When Zr₂N (space group #141) is calculated with r²SCAN+rVV10, the cell volume is 195.6 Å³, the number of atoms in the cell is 12 and the volume per atom is 16.30 Å³.
We ran r²SCAN on Al5PAs2Sb2 (space group R3m) and found that its cell volume (hexagonal axes) is 747.4 Å³, its number of formula units Z is 3 and its volume per atom is 24.91 Å³.
We ran HSEsol on Ba₂PtNiSb₂ (space group #187) and found that its cell volume (6 atoms) is 168.6 Å³.
When SbB4N5 (space group I-4) is calculated with MS-PBEl, the cell volume is 155.0 Å³, the number of atoms in the cell is 20 and the volume per atom is 7.750 Å³.
We ran PET-OMat-S (machine-learned potential) on KBaAs (space group P63/mmc) and found that its cell volume is 206.7 Å³ and its number of formula units Z is 2.
When Nb5B3 (space group P2/m) is calculated with r²SCAN, the cell volume is 838.4 Å³, the number of atoms in the cell is 64 and the volume per atom is 13.10 Å³.
When Y₄Te₃S₄ (space group #12) is calculated with LDA, the cell volume is 567.6 Å³ and the number of atoms in the cell is 22.
We ran rev-vdW-DF2 on NCl (space group #2) and found that its cell volume (4 atoms) is 94.26 Å³ and its volume per atom is 23.57 Å³.